First-principles data

Crystal & Space group & Method & Result & observed \\
\hline
Cs3Rb2NpF9 & #164 & r2SCAN shifted to the HSE06 gap & long-wavelength limit of the optical refractive index n∞ 1.43; optical dielectric constant 2.06; optical constant n at 589 nm 1.44; static electronic birefringence 0.011; birefringence (λ = 589 nm) 0.011; Abbe number (νd) 83 & - \\
NaIrH2Cl8 & C2/m & r2SCAN+rVV10 shifted to the HSE06 gap & long-wavelength limit of the optical refractive index n∞ 2.24; optical dielectric constant 5.02; optical constant n at 589 nm 2.05; static electronic birefringence 0.362; birefringence (λ = 589 nm) 0.682; direct optical absorption onset E_onset at 1 μm⁻¹ 1.36 eV & - \\
C6H18Cl3InO3S3 & #2 & r2SCAN+rVV10 shifted to the HSE06 gap & long-wavelength limit of the optical refractive index n∞ 1.67; optical dielectric constant 2.79; optical constant n at 589 nm 1.69; static electronic birefringence 0.061; birefringence (λ = 589 nm) 0.064; Abbe number (νd) 46 & - \\
Hf3SnO8 & #3 & r2SCAN shifted to the HSE06 gap & long-wavelength limit of the optical refractive index n∞ 2.00; optical dielectric constant 4.01; optical constant n at 589 nm 2.04; static electronic birefringence 0.058; birefringence (λ = 589 nm) 0.061; Abbe number (νd) 46 & - \\
PbB2O3F2 & #157 & r2SCAN shifted to the HSE06 gap+SOC & long-wavelength limit of the optical refractive index n∞ 1.81; optical dielectric constant 3.27; optical constant n at 589 nm 1.84; static electronic birefringence 0.020; birefringence (λ = 589 nm) 0.022; Abbe number (νd) 45 & - \\
åkermanite-type Sr2CoSi2O7 & - & r2SCAN+U shifted to the HSE06 gap & long-wavelength limit of the optical refractive index n∞ 1.68; optical dielectric constant 2.82; optical constant n at 589 nm 1.70; static electronic birefringence 0.001; birefringence (λ = 589 nm) 0.003; Abbe number (νd) 55 & refractive index 1.6766 (at 589 nm, greatest principal value) \\
MnP2S6 & C2 & r2SCAN+rVV10 shifted to the HSE06 gap & long-wavelength limit of the optical refractive index n∞ 3.14; optical dielectric constant 9.88; optical constant n at 589 nm 3.06; static electronic birefringence 0.542; birefringence (λ = 589 nm) 0.490; direct optical absorption onset E_onset at 1 μm⁻¹ 1.31 eV & - \\
C10H28Co2N2O18 & P-1 & r2SCAN+U+rVV10 shifted to the HSE06 gap & long-wavelength limit of the optical refractive index n∞ 1.61; optical dielectric constant 2.60; optical constant n at 589 nm 1.63; static electronic birefringence 0.125; birefringence (λ = 589 nm) 0.132; Abbe number (νd) 58 & - \\
Rb3GdF6 & C2/m & r2SCAN shifted to the HSE06 gap & long-wavelength limit of the optical refractive index n∞ 1.42; optical dielectric constant 2.01; optical constant n at 589 nm 1.42; static electronic birefringence 0.003; birefringence (λ = 589 nm) 0.004; Abbe number (νd) 98 & - \\
SrSbO2Br & #63 & r2SCAN shifted to the HSE06 gap & long-wavelength limit of the optical refractive index n∞ 2.02; optical dielectric constant 4.06; optical constant n at 589 nm 2.07; static electronic birefringence 0.107; birefringence (λ = 589 nm) 0.115; Abbe number (νd) 27 & - \\
NiF3 & #148 & r2SCAN+U shifted to the HSE06 gap & long-wavelength limit of the optical refractive index n∞ 2.11; optical dielectric constant 4.46; optical constant n at 589 nm 2.40; static electronic birefringence 0.064; birefringence (λ = 589 nm) 0.098; direct optical absorption onset E_onset at 1 μm⁻¹ 2.78 eV & - \\
Li2CeS3 & #12 & r2SCAN shifted to the HSE06 gap & long-wavelength limit of the optical refractive index n∞ 2.52; optical dielectric constant 6.35; optical constant n at 589 nm 2.89; static electronic birefringence 0.115; birefringence (λ = 589 nm) 0.179; direct optical absorption onset E_onset at 1 μm⁻¹ 2.45 eV & - \\
C4H20MnN4Te2 & #15 & r2SCAN+rVV10 shifted to the HSE06 gap & long-wavelength limit of the optical refractive index n∞ 1.87; optical dielectric constant 3.51; optical constant n at 589 nm 1.94; static electronic birefringence 0.155; birefringence (λ = 589 nm) 0.187; direct optical absorption onset E_onset at 1 μm⁻¹ 2.54 eV & - \\
Rb2CeUO6 & Fm-3m & r2SCAN shifted to the HSE06 gap & long-wavelength limit of the optical refractive index n∞ 2.09; optical dielectric constant 4.37; optical constant n at 589 nm 2.17; Abbe number (νd) 18; direct optical absorption onset E_onset at 1 μm⁻¹ 3.90 eV; calculated optical absorption onset relative to Eg 0.27 eV & - \\
MnSbF4 & #141 & r2SCAN+U shifted to the HSE06 gap & long-wavelength limit of the optical refractive index n∞ 2.16; optical dielectric constant 4.68; optical constant n at 589 nm 2.01; static electronic birefringence 0.007; birefringence (λ = 589 nm) 0.005; direct optical absorption onset E_onset at 1 μm⁻¹ 1.50 eV & - \\
Ba5Si8O21 & #15 & r2SCAN shifted to the HSE06 gap & long-wavelength limit of the optical refractive index n∞ 1.62; optical dielectric constant 2.61; optical constant n at 589 nm 1.63; static electronic birefringence 0.022; birefringence (λ = 589 nm) 0.023; Abbe number (νd) 68 & - \\
YAgSnS3 & Pnma & r2SCAN shifted to the HSE06 gap & long-wavelength limit of the optical refractive index n∞ 2.80; optical dielectric constant 7.86; optical constant n at 589 nm 3.33; static electronic birefringence 0.201; birefringence (λ = 589 nm) 0.619; direct optical absorption onset E_onset at 1 μm⁻¹ 2.13 eV & - \\
Sr3GeSe4 & #25 & r2SCAN+rVV10 shifted to the HSE06 gap & long-wavelength limit of the optical refractive index n∞ 2.60; optical dielectric constant 6.74; optical constant n at 589 nm 2.77; static electronic birefringence 0.247; birefringence (λ = 589 nm) 0.494; direct optical absorption onset E_onset at 1 μm⁻¹ 1.75 eV & - \\
C13H16N4O7 & P-1 & r2SCAN+rVV10 shifted to the HSE06 gap & long-wavelength limit of the optical refractive index n∞ 1.71; optical dielectric constant 2.94; optical constant n at 589 nm 1.75; static electronic birefringence 0.373; birefringence (λ = 589 nm) 0.414; Abbe number (νd) 26 & - \\
Na2RuO3 & #12 & r2SCAN shifted to the HSE06 gap & long-wavelength limit of the optical refractive index n∞ 2.39; optical dielectric constant 5.72; optical constant n at 589 nm 3.32; static electronic birefringence 0.733; birefringence (λ = 589 nm) 2.402; direct optical absorption onset E_onset at 1 μm⁻¹ 2.21 eV & - \\
K3GdSb2O6 & P-3m1 & r2SCAN shifted to the HSE06 gap & long-wavelength limit of the optical refractive index n∞ 1.86; optical dielectric constant 3.47; optical constant n at 589 nm 1.92; static electronic birefringence 0.075; birefringence (λ = 589 nm) 0.094; Abbe number (νd) 21 & - \\
CaVO3 & #2 & r2SCAN+U shifted to the HSE06 gap & long-wavelength limit of the optical refractive index n∞ 2.08; optical dielectric constant 4.34; optical constant n at 589 nm 2.16; static electronic birefringence 0.257; birefringence (λ = 589 nm) 0.301; Abbe number (νd) 17 & - \\
NaAg2InF8 & #97 & r2SCAN shifted to the HSE06 gap & long-wavelength limit of the optical refractive index n∞ 1.69; optical dielectric constant 2.85; optical constant n at 589 nm 1.76; static electronic birefringence 0.135; birefringence (λ = 589 nm) 0.188; Abbe number (νd) 9.9 & - \\
La(SO4)(OH) & P21/c & r2SCAN shifted to the HSE06 gap & long-wavelength limit of the optical refractive index n∞ 1.69; optical dielectric constant 2.86; optical constant n at 589 nm 1.70; static electronic birefringence 0.015; birefringence (λ = 589 nm) 0.016; Abbe number (νd) 76 & - \\
CaSb3F15 & #19 & r2SCAN shifted to the HSE06 gap & long-wavelength limit of the optical refractive index n∞ 1.45; optical dielectric constant 2.11; optical constant n at 589 nm 1.46; static electronic birefringence 0.010; birefringence (λ = 589 nm) 0.012; Abbe number (νd) 57 & - \\
KW2O5(AsO4) & P212121 & r2SCAN shifted to the HSE06 gap & long-wavelength limit of the optical refractive index n∞ 1.96; optical dielectric constant 3.84; optical constant n at 589 nm 2.02; static electronic birefringence 0.049; birefringence (λ = 589 nm) 0.054; Abbe number (νd) 22 & - \\
Ba5Sb2 & C2/c & r2SCAN+rVV10 shifted to the HSE06 gap & long-wavelength limit of the optical refractive index n∞ 4.74; optical dielectric constant 22.4; optical constant n at 589 nm 3.09; static electronic birefringence 0.320; birefringence (λ = 589 nm) 0.460; direct optical absorption onset E_onset at 1 μm⁻¹ 0.20 eV & - \\
C13H7Cl2N2O2 & #2 & r2SCAN+rVV10 shifted to the HSE06 gap & long-wavelength limit of the optical refractive index n∞ 1.90; optical dielectric constant 3.63; optical constant n at 589 nm 2.18; static electronic birefringence 0.355; birefringence (λ = 589 nm) 0.550; direct optical absorption onset E_onset at 1 μm⁻¹ 2.16 eV & - \\
CsPtAtO6 & #149 & r2SCAN shifted to the HSE06 gap+SOC & long-wavelength limit of the optical refractive index n∞ 2.27; optical dielectric constant 5.17; optical constant n at 589 nm 3.25; static electronic birefringence 0.482; birefringence (λ = 589 nm) 1.677; direct optical absorption onset E_onset at 1 μm⁻¹ 2.08 eV & - \\
Sn4OF6 & #19 & r2SCAN shifted to the HSE06 gap & long-wavelength limit of the optical refractive index n∞ 1.85; optical dielectric constant 3.44; optical constant n at 589 nm 1.92; static electronic birefringence 0.021; birefringence (λ = 589 nm) 0.030; Abbe number (νd) 18 & - \\
Rb3Tl2AgCl6 & C2/m & r2SCAN+rVV10 shifted to the HSE06 gap & long-wavelength limit of the optical refractive index n∞ 1.79; optical dielectric constant 3.21; optical constant n at 589 nm 1.83; static electronic birefringence 0.026; birefringence (λ = 589 nm) 0.029; Abbe number (νd) 28 & - \\
Cs3HoNb2O8 & P-3m1 & r2SCAN shifted to the HSE06 gap & long-wavelength limit of the optical refractive index n∞ 1.80; optical dielectric constant 3.26; optical constant n at 589 nm 1.83; static electronic birefringence 0.026; birefringence (λ = 589 nm) 0.027; Abbe number (νd) 41 & - \\